First-principles data

MgZnGeO4 (P4122) was studied in r²SCAN, where its one-dimensional r.m.s. amplitude of vibration of magnesium atoms at 0 K equals 0.048 Å, its one-dimensional r.m.s. amplitude of vibration of zinc atoms at 0 K equals 0.040 Å, its one-dimensional r.m.s. amplitude of vibration of germanium atoms at 0 K equals 0.033 Å and its one-dimensional r.m.s. amplitude of vibration of oxygen atoms at 0 K equals 0.050 Å.
Within r²SCAN, the V-Co-Pd compound V6CoPd (No. 200) is found to have a logarithmic volume derivative of the magnetic moment of 5.76 and a B of 210 GPa.
CsInSnBr6 (cesium indium tin bromide) (No. 149) was studied in r²SCAN+rVV10, where its DOS-weighted average of E − E_VBM over occupied Sn 5s states equals -4.61 eV, its number of electrons in occupied 5p states per Sn atom equals 1.4, its number of electrons in occupied 4p states per Br atom equals 5.4 and its DOS-weighted average of E − E_VBM over occupied Br 4p states equals -2.06 eV.
LaCu7O12 (Im-3) was studied in r²SCAN+DMFT at 600 K, paramagnetic, where its m*/m_DFT from DMFT equals 1.30, its γ per formula unit (DMFT) equals 23.7 mJ/(mol K²), its largest unscreened (instantaneous) local moment along one axis within DMFT equals 0.96 μ_B, its largest long-lived local moment along one axis in paramagnetic DMFT equals 0.10 μ_B and its calculated energy gap of the paramagnetic state from dynamical mean-field theory equals 0.0 eV.
Within BLYP, Mg2TaN3 (magnesium tantalum nitride) (No. 15) is found to have a conduction-band effective mass of 0.63 m₀.
the (001) Ga2Ge2O7 surface (No. 14) (terminated by half a layer of O, with O beneath, from the bulk band edges) was studied in r²SCAN, where its surface EA equals 5.66 eV.
the Sc-Mn-Sn compound ScMn2Sn2 (No. 139) was studied in r²SCAN with spin–orbit coupling, where its magnetocrystalline anisotropy constant equals -1.15 MJ/m³, its magnetocrystalline anisotropy energy equals -0.38 meV per magnetic atom and its spin-only magnetisation equals 0.84 T.
Within r²SCAN, FrLiPbO3 (P21/m) is found to have an electric field gradient (EFG) V_zz at francium nuclei of -25.3 ×10²¹ V/m², a η of the EFG at Fr of 0.09, an electric field gradient (EFG) V_zz at lithium nuclei of -0.114 ×10²¹ V/m², a η of the EFG at Li of 0.92, an unsigned quadrupole coupling constant (QCC) of Li of 0.111 MHz and a Li NQR frequency ν_NQR (highest line) of 0.063 MHz.
Within r²SCAN, the Y-Rh-Zn compound Y5Rh2Zn (No. 140) is found to have a density of states at the Fermi level of 0.69 per eV per atom.
the Zr-Ti-Bi compound ZrTiBi4 (No. 97) was studied in r²SCAN+rVV10, where its absorptive part of the interband relative permittivity at 3 eV equals 26 and its absorptive part of the interband relative permittivity at 5 eV equals 9.6.
Within r²SCAN, a neutral Zn vacancy (V_Zn) in ZnGeAs2 (zinc germanium arsenide) (No. 115) (Zn-rich) is found to have a formation energy before geometry optimization of 2.75 eV.
Within r²SCAN, ZrSc2Pt3Pd3In3 (No. 44) is found to have a calculated density of 11.23 g/cm3, a mean nearest-neighbour distance of 2.823 Å, a unit cell dimension a of 4.638 Å, a b-axis lattice constant of 13.92 Å, a c of 6.552 Å and an average distance d_avg from Sc to the 8 nearest atoms of 2.846 Å.
Na4Ce3HoS8 (sodium cerium holmium sulfide) (No. 166) was studied in r²SCAN, where its energy above the hull (EAH) equals 7 meV/atom, its calculated density equals 3.99 g/cm3 and its net magnetic moment excluding Ho 4f moments equals 3 μB per formula unit.
CaTiO3 (calcium titanate) (No. 63) was studied in r²SCAN, where its minimum titanium–oxygen bond distance d_min equals 1.95 Å and its minimum calcium–oxygen bond distance d_min equals 2.33 Å.
the Ca-Pd-Au compound Ca2Pd3Au (No. 166) was studied in r²SCAN, where its ρλ product along the least favorable axis equals 19.7 ×10⁻¹⁶ Ω m².
RbNaAl2Si2 (P4mm) was studied in GGA-PBEsol, where its formation energy equals -0.07 eV/atom.
Within r²SCAN, TiNbGe (titanium niobium germanide) (No. 189) is found to have an absorptive part of the interband relative permittivity at 3 eV of 14 and an absorptive part of the interband relative permittivity at 5 eV of 9.7.
Within HSE06 with spin–orbit coupling, Na2PdH2 (sodium palladium hydride) (No. 139) is found to have a Seebeck coefficient S_a of the undoped material at 300 K of -30 μV K⁻¹, a Seebeck coefficient S_a of the undoped material at 600 K of -48 μV K⁻¹, a Seebeck coefficient S_a of the undoped material at 900 K of -57 μV K⁻¹, a thermoelectric power of the undoped crystal parallel to the c axis at 300 K of -63 μV K⁻¹, a thermoelectric power of the undoped crystal parallel to the c axis at 600 K of -102 μV K⁻¹ and a thermoelectric power of the undoped crystal parallel to the c axis at 900 K of -122 μV K⁻¹.
C14H6CoKN2O8 (No. 88) was studied in r²SCAN with spin–orbit coupling, where its valence-band spin splitting equals 0.00 meV, its valence-band spin-splitting strength α_v equals 0.00 eV Å, its conduction-band spin splitting equals 0.00 meV and its conduction-band spin-splitting constant α equals 0.00 eV Å.
Ti2Rh3Ir3 (Pmmm) was studied in r²SCAN (remark: metallic, and in good metals electrons carry most of the heat), where its Pugh's ratio B/G equals 1.75, its P-wave velocity V_P equals 5.90 km s⁻¹, its v_t equals 3.36 km s⁻¹, its mean acoustic wave velocity equals 3.74 km s⁻¹, its θ_D equals 460 K and its minimum lattice thermal conductivity equals 1.2 W/m-K.
Within r²SCAN+U, CsV2O5 (cesium vanadium oxide) (No. 14) is found to have a mean Bader charge on cesium atoms of 0.91 e, a mean Bader charge on vanadium atoms of 2.21 e and a mean Bader charge on oxygen atoms of -1.06 e.
Within r²SCAN, In4GeS4 (No. 205) is found to have a C11 of 50.8 GPa, a C12 of 23.8 GPa and a C44 of 24.8 GPa.
The (100) surface plane of Fe-Au-Al compound Fe2AuAl3 (No. 123) (terminated by 3 Al, with Fe2Au beneath) was studied in r²SCAN, where its work function φ equals 3.61 eV.
Nd2TiO5 (Pnma) was studied in r²SCAN, where its one-dimensional r.m.s. amplitude of vibration of neodymium atoms at 298 K equals 0.067 Å, its one-dimensional r.m.s. amplitude of vibration of titanium atoms at 298 K equals 0.064 Å and its one-dimensional r.m.s. amplitude of vibration of oxygen atoms at 298 K equals 0.082 Å.